Computed values

Q: What does r²SCAN give for rhombohedral indium rhodium fluoride InRhF6 (R-3, #148)?
A: The high-frequency relative permittivity is 2.88, the ionic dielectric constant ε_ion is 2.47, the optical index n is 1.70, the birefringence is 0.048, the normal-incidence reflectance below the band gap is 0.067 and the electronic polarisability is 9.61 Å³ per formula unit.